Within r2SCAN, Rb2ZrClI3Br2 (Cm) is found to have a largest normal-mode wavenumber at the simulation cell's Brillouin-zone center of 298.5 cm-1.